Calculated properties

At the G₀W₀@r2SCAN (with r2SCAN's spin-orbit coupling added) level, NaZnSb [Pbca] shows a smallest direct bandgap in single-shot GW (G₀W₀) with spin–orbit effects of 0.77 eV and a calculated energy difference between the lowest direct and fundamental quasiparticle gaps (G₀W₀ including spin–orbit coupling) of 0.03 eV.